Computed values

KAuS<sub>2</sub> (potassium gold sulfide) in P4/mbm, No. 127
functional: r2SCAN+rVV10
electrons per atom (filled shells, K 3p): 6.0
band centre from the valence band top (filled shells, K 3p): -13.17 eV
electrons per atom (filled shells, Au 5d): 9.1
band centre from the valence band top (filled shells, Au 5d): -4.43 eV
electrons per atom (filled shells, S 3p): 4.8
band centre from the valence band top (filled shells, S 3p): -2.29 eV

BaFeP<sub>2</sub>O<sub>8</sub> in C2/m, No. 12
functional: r2SCAN+U
electrons per atom (filled shells, Ba 5p): 6.0
band centre from the Fermi level (filled shells, Ba 5p): -10.25 eV
electrons per atom (filled shells, Fe 3d): 5.6
band centre from the Fermi level (filled shells, Fe 3d): -5.84 eV
electrons per atom (filled shells, P 3p): 1.0
band centre from the Fermi level (filled shells, P 3p): -4.87 eV

C<sub>28</sub>H<sub>26</sub>Cu<sub>2</sub>N<sub>6</sub>S<sub>4</sub> in P-1, No. 2
functional: r2SCAN+rVV10
electrons per atom (filled shells, N 2p): 3.4
band centre from the valence band top (filled shells, N 2p): -5.67 eV
electrons per atom (filled shells, H 1s): 0.6
band centre from the valence band top (filled shells, H 1s): -6.92 eV
electrons per atom (filled shells, Cu 3d): 9.7
band centre from the valence band top (filled shells, Cu 3d): -1.20 eV

VMo2Al in Ama2
functional: DFT-r2SCAN
electrons per atom (filled shells, V 3d): 3.9
band centre from the Fermi level (filled shells, V 3d): -1.51 eV
electrons per atom (filled shells, Mo 4d): 5.4
band centre from the Fermi level (filled shells, Mo 4d): -2.22 eV
electrons per atom (filled shells, Al 3p): 2.3
band centre from the Fermi level (filled shells, Al 3p): -2.75 eV

K<sub>2</sub>Mn<sub>3</sub>Se<sub>4</sub> (potassium manganese selenide) in Ibam, No. 72
functional: r2SCAN+rVV10
electrons per atom (filled shells, K 3p): 6.0
band centre from the valence band top (filled shells, K 3p): -13.93 eV
electrons per atom (filled shells, Mn 3d): 5.4
band centre from the valence band top (filled shells, Mn 3d): -2.54 eV
electrons per atom (filled shells, Se 4p): 5.1
band centre from the valence band top (filled shells, Se 4p): -2.42 eV

SnSb3As in Cc
functional: r2SCAN+rVV10
electrons per atom (filled shells, Sb 5p): 3.1
band centre from the valence band top (filled shells, Sb 5p): -2.76 eV
electrons per atom (filled shells, As 4s): 1.8
band centre from the valence band top (filled shells, As 4s): -10.59 eV
electrons per atom (filled shells, As 4p): 3.4
band centre from the valence band top (filled shells, As 4p): -2.99 eV

Sr<sub>2</sub>ZrRh<sub>4</sub>Sb<sub>3</sub> (strontium zirconium rhodium antimonide) in P-4m2, No. 115
functional: DFT-r2SCAN
electrons per atom (filled shells, Sb 5p): 3.7
band centre from the Fermi level (filled shells, Sb 5p): -3.73 eV

BaGeS<sub>3</sub> in P2<sub>1</sub>/c, No. 14
functional: r2SCAN+rVV10
electrons per atom (filled shells, Ba 5p): 6.0
band centre from the valence band top (filled shells, Ba 5p): -12.22 eV
electrons per atom (filled shells, Ge 4s): 1.2
band centre from the valence band top (filled shells, Ge 4s): -10.07 eV
electrons per atom (filled shells, Ge 4p): 2.2
electrons per atom (filled shells, S 3p): 4.8